First-principles data

When FePt2Cu (Pmmm) is calculated with r2SCAN meta-GGA, the field gradient Vzz (Fe) is 2.43 ×10²¹ V/m², the field gradient Vzz (Cu) is 1.46 ×10²¹ V/m², the field gradient's asymmetry (Cu) is 0.54, the quadrupole coupling size (Cu) is 7.74 MHz and the highest NQR line (Cu) is 4.05 MHz.

We ran r2SCAN meta-GGA on MnSrNaH6 (F-43m) and found that its field gradient Vzz (H) is 0.75 ×10²¹ V/m², its field gradient's asymmetry (H) is 0.39, its quadrupole coupling size (H) is 0.052 MHz and its highest NQR line (H) is 0.044 MHz.

When In2Au4Pd (Cmmm) is calculated with r2SCAN meta-GGA, the field gradient Vzz (Pd) is -7.66 ×10²¹ V/m², the field gradient's asymmetry (Pd) is 0.35, the quadrupole coupling size (Pd) is 122 MHz, the highest NQR line (Pd) is 35.8 MHz, the field gradient Vzz (In) is -5.22 ×10²¹ V/m² and the field gradient's asymmetry (In) is 0.61.

We ran r2SCAN meta-GGA on IrRaK2O4 (I-4m2) and found that its field gradient Vzz (Ra) is -6.52 ×10²¹ V/m², its field gradient's asymmetry (Ra) is 0.00, its field gradient Vzz (O) is -6.32 ×10²¹ V/m², its quadrupole coupling size (O) is 3.91 MHz and its highest NQR line (O) is 1.17 MHz.

We ran r2SCAN meta-GGA on TaZrAs (Pnma) and found that its field gradient Vzz (Zr) is 2.51 ×10²¹ V/m², its field gradient's asymmetry (Zr) is 0.89, its quadrupole coupling size (Zr) is 10.7 MHz, its highest NQR line (Zr) is 2.88 MHz, its field gradient Vzz (Ta) is -14.9 ×10²¹ V/m² and its field gradient's asymmetry (Ta) is 0.52.

When Ni2Y2Se (R-3m) is calculated with r2SCAN meta-GGA, the field gradient Vzz (Y) is -4.46 ×10²¹ V/m², the field gradient's asymmetry (Y) is 0.00, the field gradient Vzz (Ni) is -2.76 ×10²¹ V/m², the field gradient's asymmetry (Ni) is 0.00, the quadrupole coupling size (Ni) is 10.8 MHz and the highest NQR line (Ni) is 5.40 MHz.

We ran r2SCAN+rVV10 on V2TaTe6 (C2/m) and found that its field gradient Vzz (Ta) is -18.7 ×10²¹ V/m², its field gradient's asymmetry (Ta) is 0.15, its quadrupole coupling size (Ta) is 1435 MHz, its highest NQR line (Ta) is 307 MHz, its field gradient Vzz (V) is -3.75 ×10²¹ V/m² and its field gradient's asymmetry (V) is 0.93.

When BaAg2SiSe4 (I-42m) is calculated with r2SCAN+rVV10, the field gradient Vzz (Ag) is 10.6 ×10²¹ V/m², the field gradient's asymmetry (Ag) is 0.00, the field gradient Vzz (Ba) is -2.27 ×10²¹ V/m², the field gradient's asymmetry (Ba) is 0.00, the quadrupole coupling size (Ba) is 12.9 MHz and the highest NQR line (Ba) is 6.47 MHz.